First-principles data

[r2SCAN+U+rVV10 shifted to the HSE06 gap] Rb3AgMn2Br8 [P-3m1]: refractive index at 589 nm (across c) = 1.79, refractive index at 589 nm (along c) = 1.83
[r2SCAN+U shifted to the HSE06 gap] tetragonal ZnNiFeF₆ [P4₂nm]: refractive index at 589 nm (across c) = 1.55, refractive index at 589 nm (along c) = 1.58
[r2SCAN+rVV10 shifted to the HSE06 gap] C6H11Cl3O2 [P21]: refractive index at 589 nm (at 12° from a) = 1.63, refractive index at 589 nm (at 19° from c) = 1.66, refractive index at 589 nm (along b) = 1.67
[r2SCAN+rVV10 shifted to the HSE06 gap] triclinic C₁₀H₄N₂S₂ [P1̄]: refractive index at 589 nm (at 25° from a) = 1.59, refractive index at 589 nm (at 36° from c) = 2.06, refractive index at 589 nm (at 34° from b) = 3.16
[r2SCAN+rVV10 shifted to the HSE06 gap] triclinic KCdGeP₂ [P1̄]: refractive index at 589 nm (nearly perpendicular to the bc plane) = 3.07, refractive index at 589 nm (at 16° from c) = 3.48, refractive index at 589 nm (at 4° from b) = 3.57
[r2SCAN+rVV10 shifted to the HSE06 gap] Cs3AsO3S [P21/m]: refractive index at 589 nm (along b) = 1.79, refractive index at 589 nm (at 48° from c) = 1.79, refractive index at 589 nm (at 40° from a) = 1.89
[r2SCAN+U shifted to the HSE06 gap] monoclinic V₂OF₅ [Pc]: refractive index at 589 nm (along c) = 1.71, refractive index at 589 nm (along b) = 1.98, refractive index at 589 nm (perpendicular to the bc plane) = 2.10
[r2SCAN+U shifted to the HSE06 gap] monoclinic Li₂FeF₅ [C2/c]: refractive index at 589 nm (at 14° from c) = 1.48, refractive index at 589 nm (at 35° from a) = 1.52, refractive index at 589 nm (along b) = 1.53